- intermetallic Mn$_{3}$VRh$_{4}$ (Im$\bar{3}$m, cubic): PET-OMat-S (machine-learned potential) cell volume V (Z = 2) 223.7 Å³
- CrPt$_{5}$P (chromium platinum phosphide) (P4/mmm, tetragonal): LDA volume of the conventional unit cell (Z = 1) 101.2 Å³
- Ag24Mg7VF48 (P-1): r²SCAN unit cell volume 1061 Å³, number of atoms in the cell 80, volume per atom 13.26 Å³
- SrPdNiZn (R3m): r²SCAN unit cell volume (hexagonal axes) 248.3 Å³, number of formula units Z 3, volume per atom 20.69 Å³
- Hg$_{3}$ZnSe$_{3}$Te (Pm, monoclinic): GGA-PBEsol volume of the conventional unit cell 227.9 Å³, number of atoms in the cell 8
- Cr$_{2}$P$_{5}$O$_{16}$ (P2/c, monoclinic): r2SCAN+U unit cell volume 617.8 Å³, number of formula units Z 2
- body-centered cubic Mo: GGA-PBEsol unit cell volume (2 atoms) 30.62 Å³
- intermetallic BaCd$_{5}$Zn$_{2}$ (Immm, orthorhombic): r²SCAN unit cell volume (Z = 2) 380.0 Å³, volume per atom 23.75 Å³
- ordered Sn$_{0.5}$Ge$_{0.5}$ (P$\bar{3}$m1, trigonal): GFN1-xTB (tight binding) conventional cell volume 114.2 Å³, number of atoms in the cell 4, volume per atom 28.55 Å³
- ScIn$_{2}$Cu$_{3}$O$_{6}$ (scandium indium copper oxide) (C2/m, monoclinic): MACE-MPA-0 (machine-learned potential) conventional cell volume 336.8 Å³, number of atoms in the cell 24
- Hf$_{3}$GaN (hafnium gallium nitride) (Cmcm, orthorhombic): GGA-PBEsol unit cell volume (Z = 4) 320.8 Å³
- intermetallic IrCo$_{2}$NiAl$_{4}$ (R$\bar{3}$m, rhombohedral): HSE unit cell volume (hexagonal axes, Z = 3) 297.5 Å³
- LaTi2B2 (Fmmm): GGA-PBEsol unit cell volume 323.6 Å³, number of formula units Z 4, volume per atom 16.18 Å³
- Zr$_{2}$C (zirconium carbide) (C2/m, monoclinic): r2SCAN+rVV10 conventional cell volume (Z = 2) 103.1 Å³
- Fr$_{2}$Te$_{3}$ (francium telluride) (Cmc2$_{1}$, orthorhombic): HSE cell volume V 992.4 Å³, number of atoms in the cell 20, volume per atom 49.62 Å³
- CsNbO$_{3}$ (cesium niobium oxide) (R3m, rhombohedral): GGA-PBE volume of the conventional unit cell (hexagonal axes) 239.2 Å³, number of formula units Z 3
- HfW2C3 (P-3m1): LAK unit-cell volume (6 atoms) 66.47 Å³
- intermetallic CaIr$_{2}$In$_{9}$ (P6/mmm, hexagonal): r²SCAN cell volume (12 atoms) 289.1 Å³
- Ba2Ta4Se3S5 (Pm): r2SCAN+rVV10 cell volume V (14 atoms) 325.1 Å³, volume per atom 23.22 Å³
- MgY3C (Pm-3m): MACE-MPA-0 (machine-learned potential) unit cell volume 122.6 Å³, number of atoms in the cell 5
- HfMoO$_{5}$ (hafnium molybdenum oxide) (Pm, monoclinic): SevenNet-l3i5 (machine-learned potential) unit cell volume (7 atoms) 100.0 Å³, volume per atom 14.29 Å³
- B3O3N (R32): HSE conventional cell volume (hexagonal axes, 21 atoms) 209.6 Å³, volume per atom 9.980 Å³
- BaHfN2 (P4/nmm): TPSS unit cell volume (Z = 2) 143.6 Å³, volume per atom 17.95 Å³
- Li$_{2}$ZnGeTe$_{4}$ (I$\bar{4}$, tetragonal): r²SCAN unit cell volume (16 atoms) 479.7 Å³
- MgSbAs (I212121): optB86b-vdW unit cell volume 321.9 Å³, number of atoms in the cell 12, volume per atom 26.82 Å³
- intermetallic Ta$_{2}$Nb$_{5}$Pd (I4/mmm, tetragonal): r²SCAN unit cell volume (16 atoms) 279.8 Å³
- InSiPS (P6$_{3}$mc, hexagonal): r2SCAN+rVV10 unit cell volume (Z = 2) 186.3 Å³, volume per atom 23.29 Å³
- MgNbMn4 (F-43m): r²SCAN cell volume (Z = 4) 349.0 Å³
- SrMnO$_{3}$ (strontium manganese oxide) (Pnma, orthorhombic): r²SCAN unit cell volume 250.2 Å³, number of atoms in the cell 20
- WMo3C4 (P-6m2): GGA-PBEsol volume of the conventional unit cell 81.51 Å³, number of atoms in the cell 8
- In$_{2}$GaSb$_{3}$ (indium gallium antimonide) (Imm2, orthorhombic): GGA-PBEsol cell volume 390.3 Å³, number of atoms in the cell 12
- Eu2O2(SO4) (C2/c): PBE+D3 unit cell volume 451.1 Å³, number of atoms in the cell 36